Computed values

## Si0.09375Ge0.90625/Al0.875Ga0.125As0.8125P0.1875 on Ge(110)
HSE06 with spin–orbit coupling results
VBM of Si0.09375Ge0.90625 relative to Al0.875Ga0.125As0.8125P0.1875: 1.200 eV
calculated E_g(Si0.09375Ge0.90625): 0.749 eV
calculated E_g(Al0.875Ga0.125As0.8125P0.1875): 1.978 eV

## KTa0.25Sb0.75O3/CaZrO3 heterojunction on KTa0.25Sb0.75O3(001)
a dielectric-dependent hybrid with spin–orbit coupling results
VBM of KTa0.25Sb0.75O3 relative to CaZrO3: -0.083 eV
calculated E_g(KTa0.25Sb0.75O3): 3.131 eV
calculated E_g(CaZrO3): 6.188 eV

## Ge/Zn0.1875Mg0.8125S0.9375Te0.0625 on GaAs(110)
HSE06 with spin–orbit coupling results
VBM of Ge relative to Zn0.1875Mg0.8125S0.9375Te0.0625: 2.423 eV
calculated E_g(Ge): 0.711 eV
calculated E_g(Zn0.1875Mg0.8125S0.9375Te0.0625): 3.458 eV

## SrTi0.5Ge0.5O3/LaGa0.75Sc0.25O3 on SrTi0.5Ge0.5O3(001)
a dielectric-dependent hybrid with spin–orbit coupling results
VBM of SrTi0.5Ge0.5O3 relative to LaGa0.75Sc0.25O3: 0.081 eV
calculated E_g(SrTi0.5Ge0.5O3): 4.756 eV
calculated E_g(LaGa0.75Sc0.25O3): 6.655 eV

## La0.5Bi0.5Al0.75Sc0.25O3/CaZrO3 on PbTiO3(001)
a dielectric-dependent hybrid with spin–orbit coupling results
VBM of La0.5Bi0.5Al0.75Sc0.25O3 relative to CaZrO3: 0.683 eV
calculated E_g(La0.5Bi0.5Al0.75Sc0.25O3): 4.29 eV
calculated E_g(CaZrO3): 6.22 eV

## In0.4375Al0.5625As/In0.5Ga0.5As0.3125P0.6875 heterojunction on GaAs(110)
HSE06 with spin–orbit coupling results
VBM of In0.4375Al0.5625As relative to In0.5Ga0.5As0.3125P0.6875: 0.134 eV
calculated E_g(In0.4375Al0.5625As): 1.372 eV
calculated E_g(In0.5Ga0.5As0.3125P0.6875): 1.546 eV

## In0.1875Al0.8125As0.3125P0.6875/GaAs on GaAs(001)
HSE06 with spin–orbit coupling results
VBM of In0.1875Al0.8125As0.3125P0.6875 relative to GaAs: -0.729 eV
calculated E_g(In0.1875Al0.8125As0.3125P0.6875): 1.987 eV
calculated E_g(GaAs): 1.304 eV

## AgNbO3/SrHf0.75Ti0.25O3 heterojunction on SrHf0.75Ti0.25O3(001)
a dielectric-dependent hybrid with spin–orbit coupling results
VBM of AgNbO3 relative to SrHf0.75Ti0.25O3: 1.104 eV
calculated E_g(AgNbO3): 2.204 eV
calculated E_g(SrHf0.75Ti0.25O3): 4.862 eV

## Si/Si0.6875Ge0.1875Sn0.125 heterojunction on Ge(001)
HSE06 with spin–orbit coupling results
VBM of Si relative to Si0.6875Ge0.1875Sn0.125: -0.190 eV
calculated E_g(Si): 0.469 eV

## PbZr0.25Ti0.75O3/KNbO3 heterojunction on Ba0.5Pb0.5TiO3(001)
a dielectric-dependent hybrid with spin–orbit coupling results
VBM of PbZr0.25Ti0.75O3 relative to KNbO3: 0.864 eV
calculated E_g(PbZr0.25Ti0.75O3): 2.49 eV
calculated E_g(KNbO3): 2.93 eV

## Zn0.25Cd0.75S/Ge heterojunction on Ge(110)
HSE06 with spin–orbit coupling results
VBM of Zn0.25Cd0.75S relative to Ge: -1.897 eV
calculated E_g(Zn0.25Cd0.75S): 2.289 eV
calculated E_g(Ge): 0.716 eV

## K0.5Na0.5Ta0.25Sb0.75O3/KSbO3 heterojunction on K0.5Na0.5Ta0.25Sb0.75O3(001)
a dielectric-dependent hybrid with spin–orbit coupling results
VBM of K0.5Na0.5Ta0.25Sb0.75O3 relative to KSbO3: -0.215 eV
calculated E_g(K0.5Na0.5Ta0.25Sb0.75O3): 3.942 eV
calculated E_g(KSbO3): 1.374 eV

## Na0.5Ag0.5NbO3/NaTaO3 heterojunction on SrTiO3(001)
a dielectric-dependent hybrid with spin–orbit coupling results
VBM of Na0.5Ag0.5NbO3 relative to NaTaO3: 1.028 eV
calculated E_g(Na0.5Ag0.5NbO3): 2.487 eV
calculated E_g(NaTaO3): 4.452 eV

## LaAl0.75Y0.25O3/CaHf0.25Sn0.75O3 heterojunction on SrTiO3(001)
a dielectric-dependent hybrid with spin–orbit coupling results
VBM of LaAl0.75Y0.25O3 relative to CaHf0.25Sn0.75O3: 0.624 eV
calculated E_g(LaAl0.75Y0.25O3): 6.404 eV
calculated E_g(CaHf0.25Sn0.75O3): 5.874 eV

## β-Al1.25In0.5Ga0.25O3/β-Al0.5Ga1.5O3 heterojunction on β-Ga2O3(−201)
a dielectric-dependent hybrid with spin–orbit coupling results
remark: this method failed a lab check: barrier for holes
VBM of β-Al1.25In0.5Ga0.25O3 relative to β-Al0.5Ga1.5O3: 0.112 eV

## LaScO3/LaAl0.25Sc0.75O3 on LaAl0.25Sc0.75O3(001)
a dielectric-dependent hybrid with spin–orbit coupling results
VBM of LaScO3 relative to LaAl0.25Sc0.75O3: -0.019 eV
calculated E_g(LaScO3): 6.201 eV
calculated E_g(LaAl0.25Sc0.75O3): 6.285 eV